Calculated properties

crystal	symmetry	method	result
rhombohedral AgLiO6Ta2	R3, #146	PBE	unit cell volume (hexagonal axes, 30 atoms) 353.1 Å³; volume per atom 11.77 Å³
monoclinic Br8Ca3In2	C2/m, #12	r2SCAN+rVV10	unit cell volume 932.1 Å³; number of formula units Z 2; volume per atom 35.85 Å³
hexagonal B2Ni13Pr3	P6/mmm, #191	PBE	unit cell volume 240.1 Å³; number of atoms in the cell 18
rock-salt zirconium nitride	Fm-3m, #225	optB86b-vdW	unit cell volume (Z = 4) 95.97 Å³; volume per atom 12.00 Å³
hexagonal BaPRb	P63/mmc, #194	AM05	unit cell volume 193.7 Å³; number of formula units Z 2
triclinic AlGaMgSe2Te2	P1, #1	SevenNet-0 (machine-learned potential)	unit cell volume 205.1 Å³; number of atoms in the cell 7; volume per atom 29.29 Å³
orthorhombic Ni5Ta3	Cmmm, #65	PBEsol	unit cell volume (Z = 2) 207.8 Å³
orthorhombic B2Ba3O12ReTi2	Ima2, #46	r2SCAN	unit cell volume 1039 Å³; number of formula units Z 4; volume per atom 12.99 Å³